Crystal & Symmetry & Functional & Result \\
\hline
Ti$_2$ZrSiGe$_5$ & C2 & DFT-HSE06 & unit cell volume 290.9 Å³; number of atoms in the cell 18 \\
LiOsO$_3$ & R$\bar{3}$c & PET-MAD-S 1.6 (machine-learned potential) & unit cell volume (hexagonal axes) 292.3 Å³; number of atoms in the cell 30 \\
Sc5SeP4 & R-3m & MACE-MPA-0 (machine-learned potential) & unit cell volume (hexagonal axes, Z = 3) 573.1 Å³; volume per atom 19.10 Å³ \\
Pb3GeO5 & P21 & DFT-r2SCAN & unit cell volume (18 atoms) 310.3 Å³; volume per atom 17.24 Å³ \\
Ba$_3$MgO$_4$ & R$\bar{3}$c & DFT-r2SCAN & unit cell volume (hexagonal axes, 48 atoms) 906.1 Å³ \\
MgO2 & Fm-3m & DFT-PBE & unit cell volume (Z = 4) 122.1 Å³ \\
Mg$_2$SnSiO$_6$ & Cm & SevenNet-l3i5 (machine-learned potential) & unit cell volume 242.4 Å³; number of formula units Z 2 \\
zinc-blende AlSb & - & WC & unit cell volume 233.0 Å³; number of formula units Z 4; volume per atom 29.13 Å³ \\
Bi1 I6 In1 Rb2 & Fm-3m & DFT (LDA) & unit cell volume (40 atoms) 1790 Å³; volume per atom 44.74 Å³ \\
SnS$_2$ & Fd$\bar{3}$m & DFT-PBEsol & unit cell volume (Z = 16) 1110 Å³ \\
Hf$_3$SnS$_3$Se$_5$ & P3m1 & vdW-DF-C09 & unit cell volume 287.1 Å³; number of formula units Z 1 \\
GeSiCSn & Pmm2 & DFT-PBEsol & unit cell volume (8 atoms) 145.7 Å³ \\
WPtS$_4$ & P$\bar{6}$m2 & PBE+D3(BJ) & unit cell volume 108.3 Å³; number of atoms in the cell 6; volume per atom 18.05 Å³ \\
K$_2$Pb$_2$Ge$_2$O$_7$ & P$\bar{3}$ & DFT-HSE06 & unit cell volume (Z = 1) 234.4 Å³ \\
SrLaGaO$_4$ & I4mm & DFT-r2SCAN & unit cell volume (14 atoms) 186.3 Å³ \\
LiCuNp$_2$O$_2$Te$_2$ & P$\bar{4}$m2 & DFT-r2SCAN & unit cell volume (Z = 1) 158.9 Å³ \\
K$_3$GeTe$_3$ & C2/c & r²SCAN+rVV10 & unit cell volume 2055 Å³; number of formula units Z 8 \\
calcite-type CrBO$_3$ & - & PBE+U & unit cell volume (hexagonal axes, 30 atoms) 272.7 Å³; volume per atom 9.090 Å³ \\
LaSeO$_3$F & P2$_1$/m & DFT-r2SCAN & unit cell volume 233.8 Å³; number of formula units Z 2 \\
Y$_3$Ni$_4$Sn$_2$Si$_2$ & Immm & DFT-r2SCAN & unit cell volume 393.1 Å³; number of atoms in the cell 22 \\
Sr$_2$CoTcO$_5$ & Pnma & r²SCAN+U & unit cell volume (Z = 4) 496.1 Å³; volume per atom 13.78 Å³ \\
HfZrH$_4$S$_4$ & C2/m & DFT (LDA) & unit cell volume 345.9 Å³; number of atoms in the cell 20; volume per atom 17.30 Å³ \\
Ba$_2$Cu$_2$Cr$_2$TeS$_5$ & Pm & DFT-r2SCAN & unit cell volume (12 atoms) 266.0 Å³ \\
Mg$_2$Rh$_2$BeZn & P4/mmm & DFT-r2SCAN & unit cell volume 84.96 Å³; number of atoms in the cell 6; volume per atom 14.16 Å³ \\